Computed values

Q: What does the study of a defect in HSE06 (with r2SCAN+rVV10's lattice and size correction) give for the point defect H_i in Bi4As2S3 (P-3m1, trigonal)?
A: The HSE06 formation energy of H_i⁺ at the VBM (H2 gas reference) is 0.00 eV.